monoclinic Nb5Co (P2/m) | HISS | unit cell volume (6 atoms): 98.85 Å³